First-principles data

PBEsol gives CaBe2Ge2-type LaIr2Si2 a volume of the unit cell of 172.8 Å³, a number of formula units Z of 2 and a volume per atom of 17.28 Å³.
r2SCAN+D3(BJ) gives Sn4S5Se2Te (P3m1, trigonal) a volume of the unit cell of 298.5 Å³, a number of formula units Z of 1 and a volume per atom of 24.88 Å³.
r2SCAN predicts that MgPbSn4Se5S (Pm) has a volume of the unit cell (Z = 1) of 324.3 Å³ and a volume per atom of 27.03 Å³.
PBEsol predicts that Y4PtTe3 (Pm-3m) has a volume of the unit cell of 215.9 Å³, a number of atoms in the cell of 8 and a volume per atom of 26.99 Å³.